Simulation summary

Within r2SCAN meta-GGA, TaPd2Zn intermetallic (space group #123) is found to have a resistivity from phonons at 300 K (in the basal plane) of 12.28 μΩ cm, a resistivity from phonons at 300 K (along c) of 10.52 μΩ cm, an electron-phonon coupling constant λ of 0.322 and an electrons' mean free path at 300 K of 9.924 nm. Within r2SCAN meta-GGA, K4ZnW3O12 (space group P-1) is found to have an electron mass (at 11° from a) of 11 m_e, an electron mass (at 5° from c) of 20 m_e and an electron mass (at 2° from the normal to the ac plane) of 28 m_e. LiCdNbO4 (space group Cmcm) was studied in r2SCAN meta-GGA, where its energy above hull equals 59 meV/atom, its cohesive energy equals 5.22 eV/atom and its density equals 4.97 g/cm³. D019 Ti3Ga (space group P63/mmc) was studied in r2SCAN meta-GGA, where its spin polarisation of the current, negative for the minority spin equals 0.00 %, its lowest plasma frequency of any direction equals 1.96 eV, its highest plasma frequency of any direction equals 3.16 eV, its resistivity times mean free path equals 22.9 10⁻¹⁶ Ω m², its resistivity times mean free path, along the best axis equals 14.1 10⁻¹⁶ Ω m² and its resistivity times mean free path, along the worst axis equals 33.4 10⁻¹⁶ Ω m².